DFT results

DFT-r2SCAN gives the (010) surface of Sc2HfSe4 in Cmmm an E_vac − E_F of 4.09 eV.

DFT-r2SCAN gives the (110) surface of Sc7Ga3N2 in Cmmm (ending in half a plane of Ga over Sc and ScN) an E_vac − E_F of 3.35 eV.

HISS+SOC gives the (110) surface of AuBi in Fm-3m (18.6 Å film) an E_vac − E_F of 4.52 eV.

DFT-r2SCAN predicts that a GaAu2Y(10-10) slab in P63/mmc, No. 194 (terminated by half a plane of Ga over YAu2) has an E_vac − E_F of 4.05 eV.

DFT-r2SCAN predicts that the (10-11) surface of Pd2As in P-62m has an E_vac − E_F of 4.82 eV.

DFT-PBEsol gives an AlFeTi(130) slab in Cmcm, No. 63 an E_vac − E_F of 4.39 eV.

DFT-r2SCAN gives the (110) surface of Ta2CrB2 in P4/mbm (ending in half a plane of B over Ta) an E_vac − E_F of 4.80 eV.

DFT-r2SCAN predicts that a Ni6La6P17(110) slab in I-43m, No. 217 (terminated by 2 P over 2 Ni) has an E_vac − E_F of 4.09 eV.

DFT-r2SCAN predicts that a ThCr2Si2-type Rh2BaAs2(103) slab (terminated by Rh over As) has an E_vac − E_F of 3.67 eV.

r2SCAN+rVV10 predicts that the (10-1) surface of Sn5Te6 in C2/m (ending in Sn5Te6 over Sn5Te6) has an E_vac − E_F of 4.72 eV.

HISS predicts that a SnPd7Ge2(100) slab in I4/mmm, No. 139 (t_film = 6.0 Å) has an E_vac − E_F of 4.64 eV.

DFT-r2SCAN gives a D0a Cu3Ti(021) slab an E_vac − E_F of 4.42 eV.